Simulation summary

Within MACE-MPA-0 (machine-learned potential), Ag13In3 [Amm2] (uniaxial strain ∥ [100]: -1%) is found to have a ΔE vs. the undeformed cell of 0.173 meV per atom and a uniaxial stress (+ tensile, − compressive) of -0.284 GPa. Within GGA-PBEsol, rock-salt PbTe [Fm-3m] (+3.6% uniaxial strain along [111]) is found to have a ΔE vs. the undeformed cell of 5.468 meV per atom and a uniaxial stress (+ tensile, − compressive) of 1.499 GPa. YScAu2Ge2 [P3m1] (-0.8% equibiaxial strain in (0001)) was studied in MS-B86bl, where its ΔE vs. the undeformed cell equals 2.426 meV per atom and its half-trace of the in-plane stress tensor (compression negative) equals -2.228 GPa. Within rVV10, SnSi2Ge3 [Cm] (-2% equibiaxial strain in (001)) is found to have a ΔE vs. the undeformed cell of 8.078 meV per atom and a half-trace of the in-plane stress tensor (compression negative) of -2.591 GPa. Within r2SCAN meta-GGA, Pt3HgIn2 [P4/mmm] (+3% equibiaxial strain in (001)) (remark: doubtful) is found to have a ΔE vs. the undeformed cell of 2.307 meV per atom. VNi6Si [P4/mmm] (-0.8% uniaxial strain along [100]) was studied in MACE-MPA-0 (machine-learned potential), where its ΔE vs. the undeformed cell equals 0.484 meV per atom and its uniaxial stress (+ tensile, − compressive) equals -1.761 GPa. Sn2O3 [R-3] (+1.2% equibiaxial strain in (0001)) was studied in DFT-LDA (remark: doubtful: it relaxed to a cell whose proportions differ from the given one's by over 8%), where its ΔE vs. the undeformed cell equals 2.466 meV per atom and its half-trace of the in-plane stress tensor (compression negative) equals 2.026 GPa. Within GGA-PBEsol, TiTaIrNi5 [Pmm2] (-1% biaxial strain in the (010) plane) is found to have a ΔE vs. the undeformed cell of 3.052 meV per atom and a half-trace of the in-plane stress tensor (compression negative) of -4.125 GPa. Cs4RbCuSb2 [R-3m] (+2% uniaxial strain along [1-100]) was studied in GGA-PBEsol, where its ΔE vs. the undeformed cell equals 0.310 meV per atom and its uniaxial stress (+ tensile, − compressive) equals 0.108 GPa. Within r2SCAN meta-GGA, Sr4Ag3Sn [Pmm2] (+3% equibiaxial strain in (001)) (remark: doubtful) is found to have a ΔE vs. the undeformed cell of 8.803 meV per atom. GeSi5 [C222] (-1.5% equibiaxial strain in (001)) was studied in GFN1-xTB (tight binding), where its ΔE vs. the undeformed cell equals 4.169 meV per atom and its half-trace of the in-plane stress tensor (compression negative) equals -2.022 GPa. Within PBEsol+D3(BJ), InAlO3 [R3m] (+1.5% uniaxial strain along [11-20]) is found to have a ΔE vs. the undeformed cell of 1.428 meV per atom and a uniaxial stress (+ tensile, − compressive) of 2.759 GPa. Cd4HgS3Te2 [R3m] (+4.5% shear deformation between [11-20] and [1-100]) was studied in HSE06 hybrid DFT, where its ΔE vs. the undeformed cell equals 3.872 meV per atom and its tangential stress equals 0.912 GPa. tetragonal BaO2 [I4/mmm] (+3.6% shear deformation between [001] and [110]) was studied in PET-OMat-S+D3(BJ) (machine-learned potential), where its ΔE vs. the undeformed cell equals 1.830 meV per atom and its tangential stress equals 0.954 GPa. Within BEEF-vdW, rock-salt SnSe [Fm-3m] (uniaxial strain ∥ [110]: +2.4%) is found to have a ΔE vs. the undeformed cell of 2.746 meV per atom and a uniaxial stress (+ tensile, − compressive) of 1.272 GPa. Ge3SeTe2 [Pmmn] (+1% equibiaxial strain in (100)) was studied in MACE-MPA-0 (machine-learned potential), where its ΔE vs. the undeformed cell equals 1.221 meV per atom and its half-trace of the in-plane stress tensor (compression negative) equals 0.745 GPa. Within PET-OMat-S (machine-learned potential), Ti4O5 [I4/m] (+2% equibiaxial strain in (100)) is found to have a ΔE vs. the undeformed cell of 8.954 meV per atom and a half-trace of the in-plane stress tensor (compression negative) of 7.165 GPa. Within GGA-PBEsol, chalcopyrite ZnSnP2 (+0.8% equibiaxial strain in (100)) is found to have a ΔE vs. the undeformed cell of 0.951 meV per atom and a half-trace of the in-plane stress tensor (compression negative) of 0.847 GPa. Within GGA-PBEsol, Si5C3Ge2 [I-4m2] (under biaxial strain of +1.6% in the (001) plane, other dimensions fixed) (remark: doubtful) is found to have a ΔE vs. the undeformed cell of 6.259 meV per atom. CaFe2Si2 [I4/mmm] (uniaxial strain ∥ [001]: -3%) was studied in r2SCAN meta-GGA (remark: doubtful), where its ΔE vs. the undeformed cell equals 6.929 meV per atom and its uniaxial stress (+ tensile, − compressive) equals -4.621 GPa. SrTiSi2O7 [Cmcm] (+1.5% uniaxial strain along [001]) was studied in r2SCAN meta-GGA, where its ΔE vs. the undeformed cell equals 2.273 meV per atom and its uniaxial stress (+ tensile, − compressive) equals 3.891 GPa. K2NiF4-type Ca2GeO4 [I4/mmm] (-1.5% biaxial strain in the (001) plane) was studied in rigid-ion Morse (force field), where its ΔE vs. the undeformed cell equals 4.484 meV per atom and its half-trace of the in-plane stress tensor (compression negative) equals -4.228 GPa. Within GGA-PBEsol, Si3GeSn2 [I-4m2] (under biaxial strain of +3% in the (001) plane, other dimensions fixed) is found to have a ΔE vs. the undeformed cell of 19.36 meV per atom and a half-trace of the in-plane stress tensor (compression negative) of 3.908 GPa. Within GGA-PBEsol, ZnHgSSe [P3m1] (under biaxial strain of -4.5% in the (10-10) plane, other dimensions fixed) is found to have a ΔE vs. the undeformed cell of 49.93 meV per atom and a half-trace of the in-plane stress tensor (compression negative) of -7.789 GPa. α-cristobalite SiO2 [P41212] (+3% uniaxial strain along [001], other dimensions held) was studied in r2SCAN meta-GGA, where its ΔE vs. the undeformed cell equals 1.896 meV per atom and its uniaxial stress (+ tensile, − compressive) equals 1.390 GPa. Within r2SCAN meta-GGA, Ga2SiS [I-42d] (+1% uniaxial strain along [100]) is found to have a ΔE vs. the undeformed cell of 0.474 meV per atom and a uniaxial stress (+ tensile, − compressive) of 0.713 GPa. 2H-SiC [P63mc] (uniaxial strain ∥ [1-100]: -0.8%) was studied in r2SCAN meta-GGA, where its ΔE vs. the undeformed cell equals 1.083 meV per atom and its uniaxial stress (+ tensile, − compressive) equals -4.140 GPa. Within PET-OMAD-S (machine-learned potential), K2CdSiTe4 [Fmm2] (+0.75% equibiaxial strain in (010)) is found to have a ΔE vs. the undeformed cell of 0.452 meV per atom and a half-trace of the in-plane stress tensor (compression negative) of 0.304 GPa. TiMnCrO6 [P312] (+3.6% shear deformation between [0001] and [1-100]) was studied in SevenNet-l3i5 (machine-learned potential) (remark: not the ground state; doubtful: the cells may differ in a second way, such as a distortion that only some of them made, so their differences needn't come from the stated change), where its ΔE vs. the undeformed cell equals 2.634 meV per atom and its tangential stress equals 2.784 GPa. Within GGA-PBEsol, K4Ag3AuZr2S8 [C2] (uniaxial strain ∥ [001]: -0.8%) is found to have a ΔE vs. the undeformed cell of 0.166 meV per atom and a uniaxial stress (+ tensile, − compressive) of -0.265 GPa. Within SCAN+rVV10, AgGaS2 [P3m1] (uniaxial strain ∥ [11-20]: +3%) is found to have a ΔE vs. the undeformed cell of 2.663 meV per atom and a uniaxial stress (+ tensile, − compressive) of 1.846 GPa. Within DFT-LDA, Sn3S4Se2 [C2/m] (-4.5% uniaxial strain along [010]) is found to have a ΔE vs. the undeformed cell of 18.54 meV per atom and a uniaxial stress (+ tensile, − compressive) of -6.036 GPa.